Calculated properties

According to GGA-PBEsol, intermetallic LaIrAg (No. 74) (remark: without LO-TO splitting) has a top zone-centre optical mode of 254 1/cm.